r2SCAN meta-GGA gives Co2NiPt (P42/mmc, no. 131) a magnetic energy difference ΔE = E_other − EFM (lowest-energy other order) of 164 meV per magnetic atom. r2SCAN+U gives KMn2F6 (Fm-3m, no. 225) a magnetic energy difference ΔE = E_other − EFM (lowest-energy other order) of 18.5 meV per magnetic atom. r2SCAN+rVV10 gives Cs2Ag2CrS4 (Ibam, no. 72) a magnetic energy difference ΔE = E_other − EFM (lowest-energy other order) of -3 meV per magnetic atom. r2SCANh gives Ba3Fe2RhO9 (R-3m) a magnetic energy difference ΔE = E_other − EFM (lowest-energy other order) of 2 meV per magnetic atom.